Simulation summary

Compound; Space group; Theory; Co orbital magnetic moment (spin quantization axis along c) [μB]; Ni orbital magnetic moment (spin quantization axis along c) [μB]; Orbital moment μL of Co for b-axis magnetisation [μB]; Orbital moment μL of Ni for b-axis magnetisation [μB]
TaCoNi2; Pmmn; r2SCAN + SOC; 0.073; 0.019; 0.067; 0.020